{"formula": "AlNiCu", "sg": "#156", "xc": "GGA-PBEsol", "volume of the unit cell [Å³]": 36.19, "number of atoms in the cell": 3}
{"formula": "TaFePd6", "sg": "#123", "xc": "r²SCAN", "volume of the unit cell (Z = 1) [Å³]": 118.4}
{"formula": "TiHf2NbO8", "sg": "Cmmm", "xc": "GGA-PBEsol", "volume of the unit cell (Z = 2) [Å³]": 281.7}
{"formula": "Ta3NbRu2", "sg": "Amm2", "xc": "r²SCAN", "volume of the unit cell [Å³]": 197.9, "number of formula units Z": 2, "volume per atom [Å³]": 16.49}
{"formula": "B2 AuZn", "sg": "#221", "xc": "GGA-PBEsol", "volume of the unit cell (2 atoms) [Å³]": 30.50}
{"formula": "NbPd4", "sg": "#87", "xc": "BEEF-vdW", "volume of the unit cell [Å³]": 158.9, "number of atoms in the cell": 10}
{"formula": "BeMgGe2As4", "sg": "#121", "xc": "HSE06", "volume of the unit cell (Z = 2) [Å³]": 352.6}
{"formula": "VTiCN", "sg": "R3m", "xc": "GGA-PBEsol", "volume of the unit cell (hexagonal axes) [Å³]": 108.9, "number of formula units Z": 3, "volume per atom [Å³]": 9.076}
{"formula": "CrB", "sg": "#63", "xc": "PET-OMat-S (machine-learned potential)", "volume of the unit cell (Z = 4) [Å³]": 66.65}
{"formula": "Ba2CaAs2", "sg": "Ibam", "xc": "GGA-PBE", "volume of the unit cell [Å³]": 723.2, "number of formula units Z": 4}
{"formula": "Hf5ZrO2", "sg": "#5", "xc": "r²SCAN", "volume of the unit cell [Å³]": 274.3, "number of formula units Z": 2}
{"formula": "AsSbSeTe2", "sg": "#8", "xc": "PET-OMat-S (machine-learned potential)", "remark": "doubtful: it relaxed to a cell whose proportions differ from the given one's by over 8%", "volume of the unit cell (Z = 4) [Å³]": 634.0}
{"formula": "MgCdTe2", "sg": "#122", "xc": "PBE+D3(BJ)", "volume of the unit cell [Å³]": 536.2, "number of formula units Z": 4}
{"formula": "Ti2TaBi", "sg": "P4/mmm", "xc": "r²SCAN", "volume of the unit cell (Z = 1) [Å³]": 75.21}
{"formula": "Ta3Re7", "sg": "#156", "xc": "MACE-MPA-0 (machine-learned potential)", "volume of the unit cell [Å³]": 161.2, "number of atoms in the cell": 10}
{"formula": "AgPt3Cu2Al10", "sg": "#38", "xc": "r²SCAN", "volume of the unit cell (32 atoms) [Å³]": 475.4, "volume per atom [Å³]": 14.86}